First-principles data

formula; symmetry; system; functional; result; measured
monoclinic WTcCl7; C2/m, #12; -; r2SCAN+U+rVV10; "density 4.03 g/cm³; energy above competing phases 3 meV/atom"; -
β-LiAl; Fd-3m; -2% uniaxial strain along [110]; PBEsol; "density 1.807 g/cm³; mean distance to the nearest neighbour 2.712 Å; shortest distance from Al to its first shell of neighbours 2.713 Å; longest distance from Al to its first shell of neighbours 2.739 Å; mean transverse strain 0.420 %"; unstrained LiAl (δ, cubic, Fd-3m): density 1.725 g/cm³
trigonal Ca3Mg3Sb4; P3m1, #156; -; r²SCAN; "density 3.77 g/cm³; cohesive energy 3.11 eV/atom"; -
tetragonal LiNb2B2; P4/mbm, #127; -; r²SCAN; "density 6.20 g/cm³; energy above competing phases 248 meV/atom; cohesive energy 5.80 eV/atom; states at Fermi level 0.41 per eV per atom"; -
orthorhombic LiSi2N3; Cmc2_1, #36; -; r²SCAN; "density 3.00 g/cm³; cohesive energy 5.54 eV/atom"; -
CsTl2AlF6; I4/mmm; -; r²SCAN; "density 6.17 g/cm³; cohesive energy 4.28 eV/atom"; -
ScNbB4; P6/mmm; -; r²SCAN; "density 5.27 g/cm³; cohesive energy 6.81 eV/atom; states at Fermi level 0.15 per eV per atom"; -
orthorhombic Sr5Fe6O18; Immm, #71; -; r²SCAN; "density 5.40 g/cm³; energy above competing phases 71 meV/atom; cohesive energy 5.09 eV/atom; states at Fermi level 0.18 per eV per atom"; -